1. Te36Ge27Se27S10 glass: r2SCAN+rVV10 (remark: a learned potential made the glass) vibrational entropy at 300 K 5.09 k_B per atom, zero-point energy per atom 26.3 meV atom⁻¹
2. glassy Fe44P25Co17Si14: r²SCAN (remark: a learned potential made the glass) vibrational entropy at 300 K 3.10 k_B per atom, zero-point energy per atom 45.1 meV atom⁻¹